We ran r2SCAN on LiNpSeS [R3m] and found that its field gradient Vzz (S) is -0.75 ×10²¹ V/m², its field gradient's asymmetry (S) is 0.21, its quadrupole coupling size (S) is 1.26 MHz and its highest NQR line (S) is 0.635 MHz.